First-principles data

## pentahydrite (MgSO4·5H2O)
r²SCAN+rVV10 results
mean Bader basin volume (Mg): 4.6 Å³
mean Bader basin volume (H): 1.8 Å³
mean Bader basin volume (S): 3.4 Å³
mean Bader basin volume (O): 16.5 Å³

## trigonal Ba3NiO9Sn2 (P-3m1), evaluated at temperature T = 300 K
r²SCAN+U results
frequency below which heat is carried in 100 nm grains (50%): 75 cm-1
frequency below which heat is carried in 100 nm grains (90%): 259 cm-1

## rhombohedral O12P3TaZr (R3c)
r2SCAN results
mean Bader basin volume (Zr): 9.9 Å³
mean Bader basin volume (Ta): 9.0 Å³
mean Bader basin volume (P): 2.7 Å³
mean Bader basin volume (O): 16.8 Å³

## Co2Al (P-3m1), (11-20) surface
r2SCAN results
work function: 4.90 eV

## La2O2(O2) (C2/m)
r2SCAN results
elastic constant (C46): 11.3 GPa

## rhombohedral MgO6Sc2Sn (R3), pressure: 4 GPa
PBEsol results
static dielectric constant: 14.2

## cubic plumbous fluoride (Fm-3m)
r2SCAN results
isochoric specific heat at 298 K: 0.289 J/(g K)

## orthorhombic Ga3NbRu4 (Pmmm)
r2SCAN results
permittivity at 633 nm (ε1): 15
permittivity at 633 nm (ε2): 21

## high-pressure δ-divanadium pentoxide, Pt-on-vanadium substitution, 12.5% Pt doping
r2SCAN results
lattice constant a: 12.05 Å
lattice constant b: 4.644 Å
lattice constant c: 5.278 Å
mean distance from the doped site to its 3 nearest neighbours: 1.941 Å
change in volume per atom: 0.912 %

## Sr3Y2BiCu3FeO12 (Amm2)
r²SCAN+U results
density: 6.32 g/cm³

## orthorhombic NpO3Sc (Pnma)
r2SCAN results
sizes of spin moments (with spin-orbit coupling, Np): 3.20 μB

## MgSiO3 post-perovskite (Cmcm), holes
r²SCAN + SOC results
highest power factor over relaxation time (300 K): 40 ×10¹⁰ W/(m K² s)
highest power factor over relaxation time (600 K): 85 ×10¹⁰ W/(m K² s)
highest power factor over relaxation time (900 K): 100 ×10¹⁰ W/(m K² s)

## tetragonal CuLu2O4 (I4/mmm)
r²SCAN+U results
computed Kane energy of the transition across the least direct gap: 0.02 eV
computed height of the onset of absorption above the band gap: 0.89 eV
birefringence at 589 nm: 1.267
refractive index at 589 nm: 2.95

## tetragonal Ge2SiSn (I-42d), electrons
HSE06 + SOC results
highest power factor over relaxation time (300 K): 22 ×10¹⁰ W/(m K² s)
highest power factor over relaxation time (600 K): 71 ×10¹⁰ W/(m K² s)
highest power factor over relaxation time (900 K): 130 ×10¹⁰ W/(m K² s)

## CuAu-ordered copper indium ditelluride (P-4m2)
r²SCAN+rVV10 results
rms displacement along one axis at 0 K (Cu): 0.053 Å
rms displacement along one axis at 0 K (In): 0.043 Å
rms displacement along one axis at 0 K (Te): 0.040 Å

## HfTi2O (Cmmm)
r2SCAN results
shear modulus: 108 GPa
Young's modulus: 264 GPa

## triclinic C8H10KNO6S (P-1)
r²SCAN + SOC results
valence spin splitting: 0.00 meV
valence spin splitting coefficient α: 0.00 eV Å
conduction spin splitting: 0.00 meV
conduction spin splitting coefficient α: 0.00 eV Å

## monoclinic CoCuF6Zn (C2/c)
r²SCAN+U results
rms displacement at 298 K (Cu, a): 0.081 Å
rms displacement at 298 K (Cu, b): 0.087 Å
rms displacement at 298 K (Cu, c): 0.082 Å
rms displacement at 298 K (Zn, a): 0.085 Å
rms displacement at 298 K (Zn, b): 0.086 Å
rms displacement at 298 K (Zn, c): 0.107 Å

## tetragonal CCaFe2Ga2 (P4/mmm)
r²SCAN + SOC results
orbital moments (spins along c, Fe): 0.027 μB

## tetragonal Cu3Mo3Pt2 (P-4m2)
PET-OMat-S (machine-learned potential) results
formation energy: -0.03 eV per atom

## hexagonal As2GdNi2Zr (P6_3/mmc)
r2SCAN results
computed band gap: 0.00 eV

## monoclinic HNa3O (P2_1/m)
HSE06 results
computed least direct gap: 3.54 eV
computed band gap with spin-orbit coupling: 3.52 eV

## TaNbPd2 (P4/mmm)
r2SCAN results
bulk modulus: 213 GPa

## YPdAg4 (R3m)
PBEsol results
formation energy: -0.30 eV per atom